First-principles data

Compound; Space group; Method; Remark; Result
BaBi2B2O7; R32, rhombohedral; r2SCAN+D3(BJ)-ATM; -; unit-cell volume (hexagonal axes, 36 atoms) 517.2 Å³
fluorite-type CoSi2; Fm-3m, cubic; r2SCAN; -; "unit-cell volume 150.1 Å³; number of formula units Z 4"
FePdPtAu5; Pmm2; HSE06; not the ground state; "unit-cell volume 132.2 Å³; number of atoms in the cell 8; volume per atom 16.53 Å³"
Sc3Al3N2O6; C2/m, monoclinic; r2SCAN; -; unit-cell volume (28 atoms) 301.2 Å³
CrC; Fm-3m; SCAN; -; unit-cell volume (8 atoms) 70.60 Å³
Na3LiI4; Pm-3m, cubic; PBE+D3; -; "unit-cell volume 251.3 Å³; number of atoms in the cell 8; volume per atom 31.41 Å³"
PtAgCuAl; Pmmm, orthorhombic; PBE; -; unit-cell volume (4 atoms) 59.23 Å³
Na2PdCl6; R-3, rhombohedral; SevenNet-0+D3(BJ) (machine-learned potential); -; "unit-cell volume (hexagonal axes) 611.4 Å³; number of formula units Z 3; volume per atom 22.65 Å³"
Ba3V2S7; P63, hexagonal; r2SCAN+rVV10; -; unit-cell volume (Z = 2) 634.8 Å³
B2 ScRh; Pm-3m; LAK; -; "unit-cell volume 34.67 Å³; number of atoms in the cell 2"
InAu2Sb; Amm2; PET-OMAD-S (machine-learned potential); -; unit-cell volume (Z = 2) 169.2 Å³
IrS2; Pbcn; r2SCAN; -; "unit-cell volume 400.3 Å³; number of formula units Z 8; volume per atom 16.68 Å³"